According to r²SCAN+rVV10, Fm-3m PbF2(110) on P2/c ZnWO4(110) has an ideal work of separation of 0.585 J/m2, a closest atomic contact across the interface of 1.88 Å and an interface dipole Δ of -2.17 eV. At the r²SCAN+rVV10 level, a Nb3Pt(100) (Pm-3n)/In(001) (I4/mmm) junction shows an ideal work of separation of 2.86 J/m2, a closest atomic contact across the interface of 2.69 Å and a ΔΦ (Nb3Pt relative to In) of -0.12 eV. According to r²SCAN+rVV10, P4/nmm InBi(001) on Pnna GeAsSe(001) (remark: this method failed a lab check: work of separation) has an ideal work of separation of 0.29 J/m2. According to r²SCAN+rVV10, Cmcm ZrSi2(001) on P63/mmc Pr(0001) has an ideal work of separation of 2.53 J/m2, a closest atomic contact across the interface of 2.87 Å and a ΔΦ (ZrSi2 relative to Pr) of 1.09 eV.